Computed values

Q: What does r2SCAN+D3 give for CaFe4Sb12 (space group Im-3)?
A: The spin moment of Fe is 1.33 μB.

Task: estimate the optB86b-vdW result for bcc Fe (space group Im-3m).
Answer: spin moment of Fe 2.19 μB
As measured, Fe (Im-3m) has an ordered moment of 2.175 μB (α, for Fe, 300 K, spin moment).